DFT results

crystal, symmetry, system, functional, third-order force as a percentage of the second-order force for classical thermal displacements, four-phonon share of heat-carrying phonon scattering in per cent, percentage of κ_lat carried by phonon coherences
Na4HgP2, R-3m, at 300 K, r2SCAN+rVV10, 25, 10, 7